With r2SCAN, we obtain for Ca2P2S6 (space group P2_1/c, no. 14) an energy above the hull (EAH) of 0.0 meV atom⁻¹, a cohesive energy E_c of 4.11 eV atom⁻¹ and a theoretical density of 2.50 g/cm³. Calculations on C6H4I2N2O2 (space group P21/c) with r²SCAN+rVV10 yield an energy above the hull (EAH) of 479 meV atom⁻¹, a cohesive energy E_c of 4.59 eV atom⁻¹, a theoretical density of 2.85 g/cm³ and a formation energy with SOC of 0.028 eV atom⁻¹. With r²SCAN+U, we obtain for MnSiF6 (space group R-3, no. 148) an energy above the hull (EAH) of 0.0 meV atom⁻¹ and a theoretical density of 3.43 g/cm³. As measured, BaMgGe (anti-PbFCl type, P4/nmm) has a density of 4.54 g/cm³ (directly measured density). Calculations on BaMgGe (space group P6_3/mmc, no. 194) with r2SCAN yield an energy above the hull (EAH) of 89 meV atom⁻¹, a cohesive energy E_c of 3.10 eV atom⁻¹ and a theoretical density of 4.19 g/cm³. Calculations on GaNpSn2Br8 (space group P2/m, no. 10) with r²SCAN+U yield an energy above the hull (EAH) of 71 meV atom⁻¹ and a theoretical density of 4.54 g/cm³. With r²SCAN+U, we obtain for Fe3CrV4O16 (space group C2, no. 5) an energy above the hull (EAH) of 13 meV atom⁻¹ and a theoretical density of 3.90 g/cm³. With r²SCAN+U, we obtain for La3FeO6 (space group Cmc2_1, no. 36) an energy above the hull (EAH) of 10 meV atom⁻¹ and a theoretical density of 5.94 g/cm³. With r²SCAN+U+rVV10, we obtain for Cr3SCl7 (space group P3m1, no. 156) an energy above the hull (EAH) of 14 meV atom⁻¹ and a theoretical density of 3.07 g/cm³. With r2SCAN, we obtain for Ce4ThN5H4 (space group I-4, no. 82) an energy above the hull (EAH) of 27 meV atom⁻¹, a cohesive energy E_c of 5.24 eV atom⁻¹, a theoretical density of 7.03 g/cm³ and a formation energy with SOC of -1.306 eV atom⁻¹. With r²SCAN+rVV10, we obtain for GeO (space group Imm2, no. 44) an energy above the hull (EAH) of 265 meV atom⁻¹, a cohesive energy E_c of 4.62 eV atom⁻¹ and a theoretical density of 3.71 g/cm³. With r2SCAN, we obtain for Nd2CuScS5 (space group Cmc2_1, no. 36) (remark: 4f levels left out) an energy above the hull (EAH) of 4 meV atom⁻¹ and a theoretical density of 5.03 g/cm³. With r²SCAN+U, we obtain for AcNiF6 (space group C2/m, no. 12) an energy above the hull (EAH) of 0.0 meV atom⁻¹, a theoretical density of 6.59 g/cm³ and a formation energy with SOC of -3.219 eV atom⁻¹. With r2SCAN, we obtain for AgH3F4 (space group R-3c, no. 167) an energy above the hull (EAH) of 0.0 meV atom⁻¹, a cohesive energy E_c of 3.23 eV atom⁻¹ and a theoretical density of 3.90 g/cm³. Calculations on RbPaV2O7 (space group P4/mmm) with r2SCAN yield an energy above the hull (EAH) of 86 meV atom⁻¹, a cohesive energy E_c of 6.22 eV atom⁻¹, a theoretical density of 5.99 g/cm³ and a formation energy with SOC of -2.920 eV atom⁻¹. Calculations on KTlSiSeS2 (space group C2/m, no. 12) with r²SCAN+rVV10 yield an energy above the hull (EAH) of 9 meV atom⁻¹, a cohesive energy E_c of 3.78 eV atom⁻¹, a theoretical density of 4.18 g/cm³ and a formation energy with SOC of -0.932 eV atom⁻¹. Calculations on Li2TlScI6 (space group R3, no. 146) with r²SCAN+rVV10 yield an energy above the hull (EAH) of 46 meV atom⁻¹, a cohesive energy E_c of 3.07 eV atom⁻¹, a theoretical density of 4.85 g/cm³ and a formation energy with SOC of -1.192 eV atom⁻¹. With r²SCAN+U, we obtain for PbNi6Mn2Te3O18 (space group P6_3/m, no. 176) an energy above the hull (EAH) of 0.0 meV atom⁻¹, a theoretical density of 6.72 g/cm³ and a formation energy with SOC of -1.397 eV atom⁻¹. Calculations on Na4AlV3O8 (space group C2/m, no. 12) with r²SCAN+U yield an energy above the hull (EAH) of 20 meV atom⁻¹ and a theoretical density of 4.06 g/cm³. With r²SCAN+U+rVV10, we obtain for Ti2VCl6 (space group C2/m, no. 12) an energy above the hull (EAH) of 1 meV atom⁻¹ and a theoretical density of 2.95 g/cm³. With r²SCAN+rVV10, we obtain for CsMnScS3 (space group Cmcm) an energy above the hull (EAH) of 15 meV atom⁻¹, a cohesive energy E_c of 4.69 eV atom⁻¹ and a theoretical density of 3.64 g/cm³. Calculations on Bi3SnS6 (space group P21/m) with r²SCAN+rVV10 yield an energy above the hull (EAH) of 103 meV atom⁻¹, a cohesive energy E_c of 3.32 eV atom⁻¹, a theoretical density of 6.05 g/cm³ and a formation energy with SOC of -0.271 eV atom⁻¹. With r²SCAN+rVV10, we obtain for NaPb2ScCl8 (space group P2/m, no. 10) an energy above the hull (EAH) of 53 meV atom⁻¹, a cohesive energy E_c of 3.71 eV atom⁻¹, a theoretical density of 3.79 g/cm³ and a formation energy with SOC of -1.823 eV atom⁻¹. Calculations on Re2O5(SO4)2 (space group Pba2, no. 32) with r²SCAN+rVV10 yield an energy above the hull (EAH) of 0.0 meV atom⁻¹, a cohesive energy E_c of 4.96 eV atom⁻¹, a theoretical density of 4.54 g/cm³ and a formation energy with SOC of -1.463 eV atom⁻¹. Calculations on Sr(OH)Br·4H2O (space group P-1, no. 2) with r²SCAN+rVV10 yield an energy above the hull (EAH) of 0.0 meV atom⁻¹, a cohesive energy E_c of 3.80 eV atom⁻¹ and a theoretical density of 2.62 g/cm³. With r2SCAN, we obtain for Na3ScSb2S6 (space group C2/m, no. 12) an energy above the hull (EAH) of 41 meV atom⁻¹, a cohesive energy E_c of 3.68 eV atom⁻¹, a theoretical density of 3.47 g/cm³ and a formation energy with SOC of -1.165 eV atom⁻¹. With r2SCAN, we obtain for BaPaNbO6 (space group P-31c) an energy above the hull (EAH) of 53 meV atom⁻¹, a cohesive energy E_c of 6.95 eV atom⁻¹, a theoretical density of 6.00 g/cm³ and a formation energy with SOC of -3.417 eV atom⁻¹. Calculations on K3AuPb4 (space group Pmmn, no. 59) with r2SCAN yield an energy above the hull (EAH) of 0.0 meV atom⁻¹, a cohesive energy E_c of 2.52 eV atom⁻¹, a theoretical density of 6.23 g/cm³ and a formation energy with SOC of -0.376 eV atom⁻¹. With r²SCAN+U, we obtain for Li3MnV(PO4)2F2 (space group P-1, no. 2) an energy above the hull (EAH) of 36 meV atom⁻¹ and a theoretical density of 3.26 g/cm³. With r2SCAN, we obtain for K2ZnSi2O6 (space group C222_1, no. 20) an energy above the hull (EAH) of 0.0 meV atom⁻¹, a cohesive energy E_c of 5.26 eV atom⁻¹ and a theoretical density of 3.13 g/cm³. With r²SCAN+rVV10, we obtain for La5AgSe8 (space group I-4, no. 82) an energy above the hull (EAH) of 16 meV atom⁻¹, a cohesive energy E_c of 5.39 eV atom⁻¹ and a theoretical density of 6.48 g/cm³. Calculations on GdCu2ScO2Se2 (space group P4mm, no. 99) with r2SCAN yield an energy above the hull (EAH) of 57 meV atom⁻¹, a cohesive energy E_c of 5.39 eV atom⁻¹ and a theoretical density of 6.84 g/cm³. Calculations on NaUSiO5 (space group C2/c, no. 15) with r²SCAN+U yield an energy above the hull (EAH) of 0.0 meV atom⁻¹ and a theoretical density of 5.43 g/cm³.